DFT results

Within DFT-r2SCAN, K2Ca3Si3O10 in No. 15 is found to have a principal EFG component Vzz at the K site of -1.31 ×10²¹ V/m², an EFG asymmetry parameter η at the K site of 0.50, a K quadrupolar coupling magnitude of 1.91 MHz and a highest K NQR frequency of 0.995 MHz.
Within DFT-r2SCAN, Zr4C2Te in No. 166 is found to have a principal EFG component Vzz at the C site of 0.09 ×10²¹ V/m², an EFG asymmetry parameter η at the C site of 0.00, a principal EFG component Vzz at the Te site of 11.7 ×10²¹ V/m² and an EFG asymmetry parameter η at the Te site of 0.00.
Within r2SCAN+rVV10, BiSb2Se4 in No. 63 is found to have a principal EFG component Vzz at the Bi site of -47.6 ×10²¹ V/m², an EFG asymmetry parameter η at the Bi site of 0.12, a Bi quadrupolar coupling magnitude of 486 MHz, a highest Bi NQR frequency of 80.9 MHz, a principal EFG component Vzz at the Sb site of 7.24 ×10²¹ V/m² and an EFG asymmetry parameter η at the Sb site of 0.58.
Within DFT-r2SCAN, SrYAg10 intermetallic in No. 47 is found to have a principal EFG component Vzz at the Sr site of 4.70 ×10²¹ V/m², an EFG asymmetry parameter η at the Sr site of 0.09, a Sr quadrupolar coupling magnitude of 34.7 MHz, a highest Sr NQR frequency of 5.78 MHz, a principal EFG component Vzz at the Y site of 6.42 ×10²¹ V/m² and an EFG asymmetry parameter η at the Y site of 0.22.
Within r2SCAN+rVV10, potassium copper mercury sulfide (KCuHgS2) in No. 13 is found to have a principal EFG component Vzz at the K site of 0.71 ×10²¹ V/m², an EFG asymmetry parameter η at the K site of 0.87, a K quadrupolar coupling magnitude of 1.03 MHz, a highest K NQR frequency of 0.577 MHz, a principal EFG component Vzz at the Cu site of -10.7 ×10²¹ V/m² and an EFG asymmetry parameter η at the Cu site of 0.07.
Within DFT-r2SCAN, rubidium yttrium molybdenum oxide (RbYMo2O8) in No. 164 is found to have a principal EFG component Vzz at the Rb site of -4.19 ×10²¹ V/m², an EFG asymmetry parameter η at the Rb site of 0.00, a Rb quadrupolar coupling magnitude of 13.5 MHz, a highest Rb NQR frequency of 6.76 MHz, a principal EFG component Vzz at the Y site of -4.30 ×10²¹ V/m² and an EFG asymmetry parameter η at the Y site of 0.00.
Within DFT-r2SCAN, scandium magnesium platinum silicide (Sc3Mg3PtSi2) in No. 189 is found to have a principal EFG component Vzz at the Sc site of 0.79 ×10²¹ V/m², an EFG asymmetry parameter η at the Sc site of 0.61, a Sc quadrupolar coupling magnitude of 4.20 MHz, a highest Sc NQR frequency of 0.865 MHz, a principal EFG component Vzz at the Mg site of 1.04 ×10²¹ V/m² and an EFG asymmetry parameter η at the Mg site of 0.45.
Within r2SCAN+rVV10, C10H6F3N in P212121 is found to have a principal EFG component Vzz at the N site of -9.77 ×10²¹ V/m², an EFG asymmetry parameter η at the N site of 0.33, a N quadrupolar coupling magnitude of 4.83 MHz and a highest N NQR frequency of 4.02 MHz.
Within DFT-r2SCAN, lanthanum aluminum americium oxide (LaAl3AmO7) in No. 4 is found to have a principal EFG component Vzz at the La site of -16.2 ×10²¹ V/m², an EFG asymmetry parameter η at the La site of 0.17, a La quadrupolar coupling magnitude of 80.5 MHz and a highest La NQR frequency of 17.2 MHz.
potassium neptunium oxide (KNp6O18) in No. 1 was studied in r2SCAN+U, where its principal EFG component Vzz at the K site equals 0.142 ×10²¹ V/m², its EFG asymmetry parameter η at the K site equals 0.78, its K quadrupolar coupling magnitude equals 0.207 MHz and its highest K NQR frequency equals 0.113 MHz.
Within DFT-r2SCAN, magnesium rhodium boride (MgRh3B) in No. 194 is found to have a principal EFG component Vzz at the Mg site of 0.38 ×10²¹ V/m², an EFG asymmetry parameter η at the Mg site of 0.00, a Mg quadrupolar coupling magnitude of 1.85 MHz, a highest Mg NQR frequency of 0.554 MHz, a principal EFG component Vzz at the Rh site of 3.47 ×10²¹ V/m² and an EFG asymmetry parameter η at the Rh site of 0.92.
Eu(TeO3)Br in No. 62 was studied in DFT-r2SCAN, where its principal EFG component Vzz at the Te site equals -44.9 ×10²¹ V/m², its EFG asymmetry parameter η at the Te site equals 0.27, its principal EFG component Vzz at the Br site equals 8.78 ×10²¹ V/m², its EFG asymmetry parameter η at the Br site equals 0.26, its Br quadrupolar coupling magnitude equals 65.5 MHz and its highest Br NQR frequency equals 33.1 MHz.
Within r2SCAN+rVV10, scandium bismuth selenide (Sc3Bi2Se) in No. 12 is found to have a principal EFG component Vzz at the Se site of -1.56 ×10²¹ V/m² and an EFG asymmetry parameter η at the Se site of 0.24.
Within r2SCAN+rVV10, C17H16INO2 in P21 is found to have a principal EFG component Vzz at the N site of -8.47 ×10²¹ V/m², an EFG asymmetry parameter η at the N site of 0.31, a N quadrupolar coupling magnitude of 4.19 MHz, a highest N NQR frequency of 3.47 MHz, a principal EFG component Vzz at the I site of 107 ×10²¹ V/m² and an EFG asymmetry parameter η at the I site of 0.05.
Within r2SCAN+rVV10, Rb2LaPaTe4 in P2/m is found to have a principal EFG component Vzz at the La site of 1.68 ×10²¹ V/m², an EFG asymmetry parameter η at the La site of 0.63, a La quadrupolar coupling magnitude of 8.39 MHz and a highest La NQR frequency of 1.72 MHz.
calcium indium sulfide in No. 74 was studied in DFT-r2SCAN, where its principal EFG component Vzz at the Ca site equals -0.99 ×10²¹ V/m², its EFG asymmetry parameter η at the Ca site equals 0.37, its Ca quadrupolar coupling magnitude equals 0.975 MHz and its highest Ca NQR frequency equals 0.206 MHz.
Within r2SCAN+rVV10, yttrium manganese selenide (Y4MnSe7) in No. 8 is found to have a principal EFG component Vzz at the Mn site of -1.87 ×10²¹ V/m², an EFG asymmetry parameter η at the Mn site of 0.18, a Mn quadrupolar coupling magnitude of 14.9 MHz and a highest Mn NQR frequency of 4.44 MHz.
Within DFT-r2SCAN, Ti4ZnPN2 in P-6m2 is found to have a principal EFG component Vzz at the Zn site of -9.53 ×10²¹ V/m², an EFG asymmetry parameter η at the Zn site of 0.00, a Zn quadrupolar coupling magnitude of 28.1 MHz, a highest Zn NQR frequency of 8.43 MHz, a principal EFG component Vzz at the P site of -2.82 ×10²¹ V/m² and an EFG asymmetry parameter η at the P site of 0.00.
Within r2SCAN+rVV10, Cs2Y2SeS3 in No. 156 is found to have a principal EFG component Vzz at the Se site of 0.93 ×10²¹ V/m² and an EFG asymmetry parameter η at the Se site of 0.00.
ZrAu3Zn6 intermetallic in No. 11 was studied in DFT-r2SCAN, where its principal EFG component Vzz at the Zr site equals -4.87 ×10²¹ V/m², its EFG asymmetry parameter η at the Zr site equals 0.28, its Zr quadrupolar coupling magnitude equals 20.7 MHz and its highest Zr NQR frequency equals 6.12 MHz.
Within DFT-r2SCAN, lutetium uranium copper silicide (LuUCu4Si4) in No. 123 is found to have a principal EFG component Vzz at the Lu site of 0.42 ×10²¹ V/m², an EFG asymmetry parameter η at the Lu site of 0.00, a Lu quadrupolar coupling magnitude of 35.2 MHz, a highest Lu NQR frequency of 7.55 MHz, a principal EFG component Vzz at the Cu site of -1.37 ×10²¹ V/m² and an EFG asymmetry parameter η at the Cu site of 0.78.
Li4Ag4Au intermetallic in No. 139 was studied in DFT-r2SCAN, where its principal EFG component Vzz at the Li site equals -0.07 ×10²¹ V/m², its EFG asymmetry parameter η at the Li site equals 0.28, its Li quadrupolar coupling magnitude equals 0.067 MHz, its highest Li NQR frequency equals 0.034 MHz, its principal EFG component Vzz at the Ag site equals -8.18 ×10²¹ V/m² and its EFG asymmetry parameter η at the Ag site equals 0.57.
Within r2SCAN+rVV10, rubidium samarium yttrium sulfide (Rb3SmY2S6) in No. 12 is found to have a principal EFG component Vzz at the Y site of 2.00 ×10²¹ V/m² and an EFG asymmetry parameter η at the Y site of 0.01.
CaAu8Ga2 in C2/m was studied in DFT-r2SCAN, where its principal EFG component Vzz at the Ca site equals -2.72 ×10²¹ V/m², its EFG asymmetry parameter η at the Ca site equals 0.98, its Ca quadrupolar coupling magnitude equals 2.69 MHz, its highest Ca NQR frequency equals 0.516 MHz, its principal EFG component Vzz at the Ga site equals -4.95 ×10²¹ V/m² and its EFG asymmetry parameter η at the Ga site equals 0.48.